We ran Boltzmann equation in r²SCAN, with Sn's mass set to 72.6 on Sn₂IrO₆ (No. 136) (temperature: 300, mass of: Sn, mass: 72.6) and found that its average phonon linewidth-to-frequency ratio at 300 K from the r2SCAN Boltzmann transport equation with the mass of one element modified is 0.73 %, its wave-like tunneling fraction of the lattice thermal conductivity at 300 K from the Boltzmann transport equation in r2SCAN with the mass of one element altered is 1.30 %, its relative weight of four-phonon processes in the scattering of heat-conducting phonons at 300 K after changing the mass of one atomic species (r2SCAN Boltzmann transport) is 3.2 % and its Λ50 at 300 K (phonon BTE, r2SCAN, mass of one element changed) is 107.2 nm.